[r²SCAN] 3R-RhAgO2: volume of the unit cell (hexagonal axes) = 153.0 Å³, number of atoms in the cell = 12
[r²SCAN] PdLi2F3Cl (#38): volume of the unit cell = 196.3 Å³, number of atoms in the cell = 14
[r²SCAN] Pt4Pd3Co (#139): volume of the unit cell = 236.2 Å³, number of atoms in the cell = 16, volume per atom = 14.76 Å³
[GGA-PBEsol] Cd2SrBa3S6 (#8): volume of the unit cell = 645.1 Å³, number of atoms in the cell = 24
[r²SCAN] SnMgPb2Te4 (#160): volume of the unit cell (hexagonal axes) = 771.9 Å³, number of formula units Z = 3
[GAM] Ru3WSi4 (#146): volume of the unit cell (hexagonal axes) = 306.5 Å³, number of formula units Z = 3
[r²SCAN+rVV10] Rb3Sr2Pd6Ge6 (I4/mmm): volume of the unit cell = 952.3 Å³, number of atoms in the cell = 34
[SevenNet-0 (machine-learned potential)] TiO2 (Pnma): volume of the unit cell = 203.9 Å³, number of atoms in the cell = 12
[GGA-PBEsol] LuRbSe2 (#166): volume of the unit cell (hexagonal axes, 12 atoms) = 346.3 Å³
[r²SCAN] V2BN (#63): volume of the unit cell (Z = 4) = 140.6 Å³, volume per atom = 8.790 Å³
[GGA-PBE] AlGa2P3 (#119): volume of the unit cell = 250.3 Å³, number of formula units Z = 2
[r²SCAN+rVV10] NiBaSb (#198): volume of the unit cell (12 atoms) = 324.4 Å³